Task: estimate the DFT-r2SCAN result for tetragonal TiMnRhGa (I-4m2).
Answer: 3d-projected electron count per Ti site in the occupied bands 2.9, occupied Ti 3d band centre relative to the VBM -2.21 eV, 3d-projected electron count per Mn site in the occupied bands 5.6, occupied Mn 3d band centre relative to the VBM -2.99 eV, 4d-projected electron count per Rh site in the occupied bands 8.3 and occupied Rh 4d band centre relative to the VBM -3.21 eV

Q: What does DFT-r2SCAN give for cubic Ru2ZrPb (Fm-3m) (elements: metals)?
A: The energy cost of the most favourable interchange of two atoms of different species is 1.51 eV.

Q: What does HISS give for the (10-10) facet of hexagonal Mn5Rh (P-62m) (15.1 Å thick layer)?
A: The WF is 4.42 eV.

Task: estimate the DFT-r2SCAN result for tetragonal K2MnCl4Br2 (I4/mmm).
Answer: lowest q = 0 optical phonon frequency ν_opt (minus sign if imaginary) -27.17 1/cm